Computed values

| Compound | Symmetry | Theory | Cell volume [Å³] | Number of atoms in the cell | Volume per atom [Å³] |
|---|---|---|---|---|---|
| Hf2Si | I4/mcm | SevenNet-l3i5 (machine-learned potential) | 224.8 | 12 | 18.73 |